{"formula": "ordered GaP₀.₈₇₅Sb₀.₁₂₅", "sg": "I4̄2m", "case": "+1.6% biaxial strain parallel to (001)", "xc": "HSE06", "calculated direct band gap [eV]": 1.797}